Simulation summary

r2SCAN predicts that Chevrel-phase SmMo6Se8 has an energy above the ground-state hull of 1 meV atom⁻¹, an electronic DOS g(EF) of 0.53 per eV per atom, an unrenormalized Sommerfeld coefficient γ0 of 18.8 mJ/(mol K²) and a density of 7.22 g/cm^3.

r2SCAN predicts that Cu2OF2 [Ibam] has an energy above the ground-state hull of 213 meV atom⁻¹, a cohesion energy of 3.68 eV per atom, an electronic DOS g(EF) of 0.29 per eV per atom, an unrenormalized Sommerfeld coefficient γ0 of 3.40 mJ/(mol K²) and a density of 5.47 g/cm^3.

a learned potential, harmonic, at constant volume, without any electrons' part, on a structure that the potential relaxed and DFT didn't gives SiNCl [Pca21, #29] (element: N) a lattice specific heat Cv at 298 K (harmonic phonons, ML potential) of 48.9 J/(mol K).

r2SCAN predicts that CaPd4Si4 [P42/nmc] has an energy above the ground-state hull of 94 meV atom⁻¹, a cohesion energy of 4.72 eV per atom, an electronic DOS g(EF) of 0.30 per eV per atom, an unrenormalized Sommerfeld coefficient γ0 of 6.39 mJ/(mol K²) and a density of 6.47 g/cm^3.